Simulation summary

Co3O2F4 (P-1) by r2SCAN+U => second-order elastic constant C24 -17.1 GPa, second-order elastic constant C25 -7.7 GPa, second-order elastic constant C26 -16.2 GPa, second-order elastic constant C34 -15.5 GPa, second-order elastic constant C35 -14.2 GPa, second-order elastic constant C36 -3.5 GPa